Computed values

| Formula | Symmetry | Functional | Result |
|---|---|---|---|
| PbNaRb3O4 | No. 14 | DFT-r2SCAN | electrons per atom (filled shells, Rb 4p) 5.9; band centre from the valence band top (filled shells, Rb 4p) -9.59 eV; electrons per atom (filled shells, Pb 6s) 1.2; band centre from the valence band top (filled shells, Pb 6s) -7.03 eV; electrons per atom (filled shells, Pb 6p) 1.1; band centre from the valence band top (filled shells, Pb 6p) -1.85 eV |
| Zn6Sc2Ca | No. 191 | DFT-r2SCAN | electrons per atom (filled shells, Sc 3d) 2.2; band centre from the Fermi level (filled shells, Sc 3d) -1.55 eV; electrons per atom (filled shells, Zn 3d) 10; band centre from the Fermi level (filled shells, Zn 3d) -7.25 eV |